Simulation summary

Q: What does TM give for GaN<sub>4</sub>SbSi (No. 146) (remark: doubtful: the cell isn't fully relaxed)?
A: The unit cell volume (hexagonal axes) is 358.7 Å³ and the number of atoms in the cell is 21.